When SrLu2Po4 (P2/m) is calculated with r2SCAN with spin-orbit coupling, the bandgap computed using r2SCAN with SOC is 0.00 eV.
We ran r2SCAN with spin-orbit coupling on Li2AgSb (F-43m) and found that its bandgap computed using r2SCAN with SOC is 0.50 eV.
When CdGeHgTe4 (I-4) is calculated with r2SCAN with spin-orbit coupling, the bandgap computed using r2SCAN with SOC is 0.54 eV.
When Cd6O8Pd (Fm-3m) is calculated with r2SCAN with spin-orbit coupling, the bandgap computed using r2SCAN with SOC is 0.50 eV.
When In3NbTe4 (I-43m) is calculated with r2SCAN with spin-orbit coupling, the bandgap computed using r2SCAN with SOC is 1.00 eV.
We ran r2SCAN with spin-orbit coupling on YSbO2I2 (Cm) and found that its bandgap computed using r2SCAN with SOC is 1.95 eV.